First-principles data

Calculations on Co<sub>3</sub>FeTi<sub>2</sub> (R-3m) with r2SCAN yield a bulk elastic modulus of 164 GPa.